Computed values

We ran r2SCAN on CaO$_6$SiTe (P$\bar{3}$1c) and found that its average electron effective mass is 0.62 m_0.
When AgCNO (R3m) is calculated with OFR2, the average electron effective mass is 0.65 m_0.
We ran r2SCAN+rVV10 on Rb$_3$S$_4$Ta (Pnma) and found that its average electron effective mass is 2.50 m_0.
When K3Li2HgF9 (P-3m1) is calculated with r2SCAN, the average electron effective mass is 3.30 m_0.
When In$_2$S$_4$Zn (P2/m) is calculated with r2SCAN+rVV10, the average electron effective mass is 0.21 m_0.
We ran r2SCAN+rVV10 on As$_6$Ca$_5$In$_2$ (Pbam) and found that its average electron effective mass is 0.34 m_0.
When Cl$_7$K$_3$Sb (Cm) is calculated with r2SCAN+rVV10, the average electron effective mass is 14.00 m_0.
We ran PBEsol+D3(BJ) on CdMg$_2$S$_4$Zn (I$\bar{4}$) and found that its average electron effective mass is 0.21 m_0.